Simulation summary

Q: What does PBE+D3(BJ) give for ordered Hf0.5Zr0.5Se2 in P-3m1, #164?
A: The unit cell volume (6 atoms) is 145.8 Å³ and the volume per atom is 24.30 Å³.

Q: What does r²SCAN give for Dy4MgS7 (dysprosium magnesium sulfide) in Cm, #8?
A: The unit cell volume (Z = 2) is 527.5 Å³.

Task: estimate the r²SCAN result for Sc3Hf4Co4Cu3Sn3Sb4 in Imm2.
Answer: unit cell volume 792.5 Å³ and number of formula units Z 2

Q: What does r2SCAN+U give for MgVO2 (magnesium vanadium oxide) in I4_1/amd, #141?
A: The volume of the conventional unit cell (16 atoms) is 155.5 Å³.

Task: estimate the r²SCAN result for Cu2GaSbS4 in Pmn21.
Answer: volume of the conventional unit cell 332.2 Å³ and number of formula units Z 2

Task: estimate the PET-OMat-S (machine-learned potential) result for KAg3SnSe4 (potassium silver tin selenide) in P-43m, #215.
Answer: conventional cell volume (Z = 1) 298.4 Å³

Q: What does GAM give for YZrGe (yttrium zirconium germanide) in P4/nmm, #129?
A: The unit cell volume (6 atoms) is 140.7 Å³.

Q: What does SevenNet-0 (machine-learned potential) give for Li2MgSn in F-43m?
A: The volume of the unit cell (Z = 4) is 316.4 Å³ and the volume per atom is 19.78 Å³.

Task: estimate the HSE result for SrNb2N4 in Pnma.
Answer: volume of the conventional unit cell (Z = 4) 353.4 Å³

Q: What does r2SCAN+rVV10 give for PdSn2 in Fm-3m?
A: The unit cell volume (Z = 4) is 268.4 Å³.

Q: What does r²SCAN give for Cs2Au3Si4O8 in P6/mmm, #191?
A: The cell volume V (Z = 1) is 350.9 Å³.

Q: What does r²SCAN give for K2CdTiO4 in I-4?
A: The unit-cell volume is 277.1 Å³ and the number of atoms in the cell is 16.

Q: What does r2SCAN+rVV10 give for Cr2PdTe6 in P-31m?
A: The unit cell volume (Z = 1) is 232.4 Å³.

Task: estimate the r²SCAN result for intermetallic NiCuZn2 in I4/mmm, #139.
Answer: unit cell volume 95.92 Å³ and number of atoms in the cell 8

Q: What does GGA-PBE give for CrTi6C4Si in P-6m2, #187?
A: The volume of the unit cell (12 atoms) is 146.0 Å³.

Q: What does r²SCAN give for Cs3Mg2H7 (cesium magnesium hydride) in P2_1/m, #11?
A: The cell volume is 454.6 Å³ and the number of formula units Z is 2.